Calculated properties

Compound & Symmetry & Case & Method & Remark & Result \\
\hline
Al2InSb3 & Cc, no. 9 & point defect Sb_i, in the growth that favours it most & r2SCAN+rVV10 with HSE06 band edges & further charges may be stable & formation energy with Fermi level at valence band top (charge -3) 8.16 eV \\
NiW2B2 & Immm, no. 71 & - & HSE06 + SOC & - & undoped Seebeck coefficient (c, 300 K) -35 μV/K; undoped Seebeck coefficient (c, 600 K) -47 μV/K; undoped Seebeck coefficient (c, 900 K) -44 μV/K \\
La2Zn4Ga3Sn & P-4m2 & - & r2SCAN & - & reflectance (450 nm) 58 %; reflectance (550 nm) 58 %; reflectance (633 nm) 59 %; reflectance (650 nm) 59 % \\
Sc2Te3 (scandium sesquitelluride) & P21/m, no. 11 & - & revTPSS & - & hole mass (harmonic mean over directions) 0.225 m_e \\
AgCu5 & P4/mmm & at 5 GPa & HSE06 & - & density of states within about 0.2 eV of the Fermi level 0.228 states/eV per atom \\
ZrP2O6F2 & P-3m1 & sheet, 2 layers & HSE06+D3 & - & cleavage energy 0.20 J/m2 \\
TiW7 & P4/mmm & dilute Al solute & r2SCAN & it replaces W; with a chemical potential of -0.03 eV for the replaced atom & heat of solution from its element 0.34 eV \\
GaAu9Ag2 & P4/mmm, no. 123 & - & r2SCAN & - & volume 17.3 Å³/atom \\
TlO2H & Pmn21, no. 31 & - & r2SCAN & - & hole mass (along c) 1.9 m_e; hole mass (along a) 2.2 m_e; hole mass (along b) 3.4 m_e \\
InCuLa & P-62m, no. 189 & point defect V_Cu^{0}, site 2d at 1/3 2/3 0.5, Cu-rich & r2SCAN & - & defect formation energy 0.42 eV \\
LaCe2In2 & Imm2 & - & PET-OMat-S (machine-learned potential) & - & energy of formation -0.31 eV/atom \\
a-Hf27.9Si10.3O32.1N29.6 & - & - & r2SCAN+rVV10 & a learned potential made the glass; this method failed its lab check; its conductivities tend to be low & Allen-Feldman thermal conductivity (100 K) 0.356 W/(m K); Allen-Feldman thermal conductivity (150 K) 0.488 W/(m K); Allen-Feldman thermal conductivity (200 K) 0.594 W/(m K); Allen-Feldman thermal conductivity (250 K) 0.675 W/(m K); Allen-Feldman thermal conductivity (400 K) 0.817 W/(m K); Allen-Feldman thermal conductivity (500 K) 0.863 W/(m K) \\
PdRb2F5 & P4/mmm, no. 123 & at 7.5 GPa & HSE12s & without LO-TO splitting & top optical phonon 594 cm-1 \\
HgZnRu2Cr & Pmmn, no. 59 & - & PBEsol & - & elastic Debye temperature 279.1 K \\
SnKCs2OF5 & I4mm, no. 107 & - & SevenNet-l3i5+D3(BJ) (machine-learned potential) & without LO-TO splitting & top optical phonon 690 cm-1 \\
GaScSr2O5 & Ima2, no. 46 & - & HSE06 & - & least vertical distance from the electrons' band to the next, near its edge, in HSE06, up to 5 eV 1.09 eV \\